According to r²SCAN, Ba2AlTaO6 (barium aluminum tantalate) (space group #225) has a total magnetic moment per formula unit of 0.00 μB.

At the r²SCAN level, Fe4Ni (space group Fmmm) shows a total magnetic moment of 11.14 μB per formula unit.

At the r²SCAN level, scandium titanium nitride (Sc19Ti13N32) (space group #155) shows a total magnetic moment of 0.00 μB per formula unit.

According to HSE, MgNb2O6 (magnesium niobate) (space group #62) has a net magnetic moment of 0.00 μB/formula unit.

At the r²SCAN level, Zn3Ga2Te2O12 (space group #5) shows a net moment of 0.00 μB/formula unit.

According to r²SCAN, AgTiVO5 (space group Pmn21) has a magnetic moment per formula unit of 0.00 μB.

At the r2SCAN+rVV10 level, magnesium cadmium manganese telluride (MgCd2MnTe4) (space group #25) shows a net moment per formula unit of 0.00 μB.

At the r²SCAN level, AgCO3 (space group #15) (remark: the magnetic order is undecided) shows a magnetic moment of 0.00 μB per formula unit.

According to r2SCAN+rVV10, alpha-germanium monoselenide has a total spin moment of 0.00 μB/formula unit.

According to rSCAN, cesium ruthenium oxide (Cs4RuO4) (space group #12) (remark: other calculations of this phase find no net moment) has a total magnetic moment of 2.00 μB/formula unit.

At the HSE level, BaSrTiMnSe6 (space group #156) (remark: another spin order may be lower) shows a net magnetic moment of 3.04 μB/formula unit.

At the PBE+U level, lithium manganese oxide (LiMn11O17) (space group #160) (remark: another spin order may be lower) shows a magnetic moment per formula unit of 43.99 μB.

According to HSE06+D3, bismuth tin telluride (Bi2SnTe4) (space group #166) has a total magnetic moment of 0.00 μB per formula unit.

At the r²SCAN level, Zr4C3N (space group Pm-3m) shows a total spin moment of 0.00 μB/formula unit.

At the r²SCAN level, the Mg-Hf-Pd-Al compound Mg4HfPd4Al (space group #65) shows a total spin moment per formula unit of 0.00 μB.

At the r2SCAN+rVV10 level, Rb2LiAsS4 (space group #121) shows a magnetic moment per formula unit of 0.00 μB.

At the vdW-DF2 level, europium iridium silicide (EuIr2Si2) (space group #139) shows a total magnetic moment of 6.84 μB per formula unit.

At the BLYP level, Ag3Fe (space group Fm-3m) (remark: another spin order may be lower) shows a net magnetic moment of 2.98 μB/formula unit.

At the PBEsol+SOC level, chromium aluminum sulfide (CrAlS3) (space group #36) shows a magnetic moment of 3.0 μB/formula unit.

According to SCAN, the W-Ir-Co compound WIr2Co (space group #40) (remark: another spin order may be lower) has a total magnetic moment of 1.22 μB/formula unit.

According to r²SCAN, NaRuO3 (space group Pnma) has a total magnetic moment of 0.00 μB per formula unit.

At the vdW-DF-cx level, Fe4Ir2GaSn (space group P-4m2) (remark: another spin order may be lower) shows a magnetic moment of 10.34 μB/formula unit.

At the r²SCAN level, Ag2GaBO4 (space group #7) shows a magnetic moment of 0.00 μB per formula unit.

According to r²SCAN, palladium bismuth antimonide (Pd4BiSb12) (space group #1) has a magnetic moment of 0.00 μB/formula unit.